DFT results

Compound  Symmetry  Functional  Optical dielectric constant (real part, 633 nm)  Dielectric loss factor ε″ at 633 nm wavelength
Zr4AuSnC2  P-6m2  DFT (r2SCAN)  7.0  15
Pd4Au  Immm  DFT (r2SCAN)  -14  18
LaPtSnSi  P2₁/m  DFT (r2SCAN)  4.7  17
ScTaRu  Cmcm  DFT (r2SCAN)  8.9  32
YHgPb2  P4/mmm  DFT (r2SCAN)  -14  20
VMn₅Si₂  R3̄m  DFT (r2SCAN)  20  23
V₃Zn  Cmmm  DFT (r2SCAN)  0.95  23
LaSbAs₂  Cm  r²SCAN+rVV10  12  19
ScMoB2  Amm2  DFT (r2SCAN)  12  17
HfNbSb  Pmmn  DFT (r2SCAN)  7.8  22
Ce₂Ru₂Pb  Cmmm  DFT (r2SCAN)  1.2  33
Ho₄IrIn  F4̄3m  DFT (r2SCAN)  1.9  14
BaMg₂AuIn  I4mm  DFT (r2SCAN)  -7.9  15
MgIr₄B₄  P4₂/nmc  DFT (r2SCAN)  9.8  19
Hf2Rh3Zn  P-3m1  DFT (r2SCAN)  0.76  13
Y4PdSe3  Cmmm  DFT (r2SCAN)  2.8  7.0
V₂RuGa  Immm  DFT (r2SCAN)  7.7  28
TaRu₇  P6̄m2  DFT (r2SCAN)  -10  46
SrCuP₂  Fmm2  DFT (r2SCAN)  1.5  7.7
Y₂RuPdAl₄  Amm2  DFT (r2SCAN)  -2.8  16
Rh₄Ir₂Pt₃  C2/m  DFT (r2SCAN)  -32  31
LaIrSb  Pnma  DFT (r2SCAN)  4.0  12
Ti₃MnRu₂  P4/mmm  DFT (r2SCAN)  7.7  31
YPt₂In₂  P4/nmm  DFT (r2SCAN)  -6.1  13